First-principles data

| formula | symmetry | method | result |
|---|---|---|---|
| RbBi(SCN)<sub>4</sub> | P2<sub>1</sub>2<sub>1</sub>2, no. 18 | r2SCAN meta-GGA | ⟨q<sub>Bader</sub>⟩(Rb) 0.89 e; ⟨q<sub>Bader</sub>⟩(Bi) 1.86 e; ⟨q<sub>Bader</sub>⟩(C) 0.49 e; ⟨q<sub>Bader</sub>⟩(N) -1.44 e; ⟨q<sub>Bader</sub>⟩(S) 0.26 e |
| TaMn<sub>4</sub>Zn | F-43m, no. 216 | r2SCAN meta-GGA | ⟨q<sub>Bader</sub>⟩(Ta) 0.81 e; ⟨q<sub>Bader</sub>⟩(Mn) -0.19 e; ⟨q<sub>Bader</sub>⟩(Zn) -0.03 e |